First-principles data

We ran revTPSS on hexagonal rhodium monoboride (space group P6_3/mmc) and found that its conventional cell volume (4 atoms) is 39.99 Å³.